First-principles data

Task: estimate the hybrid DFT (HSE06) result for arsenic substituting for aluminum in alpha-Al₂O₃.
Answer: E(0/2+) - E_VBM 3.67 eV, E_CBM - E(0/2+) 4.42 eV, E(−/0) - E_VBM 6.08 eV, E_CBM - E(−/0) 2.01 eV, E(2−/−) - E_VBM 6.47 eV and E_CBM - E(2−/−) 1.62 eV